Computed values

crystal & symmetry & theory & computed energy by which the lowest direct gap exceeds the band gap with the DD-RSH-CAM functional [eV] \\
\hline
Mg$_2$Si & Fm$\bar{3}$m & DD-RSH-CAM & 1.87 \\
HfAg$_2$Ba$_2$Se$_5$ & C2/m & DD-RSH-CAM with spin-orbit coupling & 0.43 \\
chalcopyrite CuBSe$_2$ & - & DD-RSH-CAM with spin-orbit coupling & 0.00 \\
Al$_3$LaPb$_2$O$_8$ & Pn$\bar{3}$m & DD-RSH-CAM with spin-orbit coupling & 0.28 \\